{"formula": "C₂₄H₁₅F₆O₈PS₈", "sg": "P1̄", "xc": "r2SCAN+D3(BJ)", "volume of the unit cell (62 atoms) [Å³]": 691.3}